DFT results

1. hexagonal Ti-Ni compound Ti7Ni3 in P63mc: SevenNet-l3i5 (machine-learned potential) conventional cell volume 309.1 Å³, number of atoms in the cell 20, volume per atom 15.45 Å³
2. rhombohedral Al1 B6 Bi1 O18 Sr6 in R-3: r²SCAN conventional cell volume (hexagonal axes, Z = 3) 1186 Å³
3. Ba2CaS3 in P-3m1: HSE conventional cell volume (Z = 1) 176.5 Å³, volume per atom 29.42 Å³
4. triclinic C2 N1 Nb1 Ta5 in P1: MACE-MPA-0 (machine-learned potential) conventional cell volume 124.8 Å³, number of formula units Z 1, volume per atom 13.87 Å³